First-principles data

## Sc<sub>2</sub>GaN<sub>3</sub> in P-3m1, no. 164
DFT (PBEsol) results
remark: without LO-TO splitting
maximum zone-center phonon frequency (no LO-TO splitting): 647 cm-1

## LiBiSe2 in Fdd2
r2SCAN+rVV10 results
remark: without LO-TO splitting
maximum zone-center phonon frequency (no LO-TO splitting): 190 cm-1

## Pd<sub>2</sub>In<sub>3</sub> in P-3m1, no. 164
PET-OMAD-S (machine-learned potential) results
remark: without LO-TO splitting
maximum zone-center phonon frequency (no LO-TO splitting): 185 cm-1

## TiTaN in P3m1
DFT (PBEsol) results
remark: without LO-TO splitting
maximum zone-center phonon frequency (no LO-TO splitting): 579 cm-1

## titanium trialuminide in Cmmm, no. 65
PET-OMAD-S (machine-learned potential) results
remark: without LO-TO splitting
maximum zone-center phonon frequency (no LO-TO splitting): 385 cm-1

## D022-TiGa<sub>3</sub> in I4/mmm, no. 139
PET-OMat-S (machine-learned potential) results
remark: without LO-TO splitting
maximum zone-center phonon frequency (no LO-TO splitting): 256 cm-1

## hexagonal tungsten carbide
DFT (PBE) results
remark: without LO-TO splitting
maximum zone-center phonon frequency (no LO-TO splitting): 610 cm-1

## TlC<sub>2</sub>O<sub>2</sub> in Fmmm, no. 69
r2SCAN+rVV10 results
remark: without LO-TO splitting
maximum zone-center phonon frequency (no LO-TO splitting): 1799 cm-1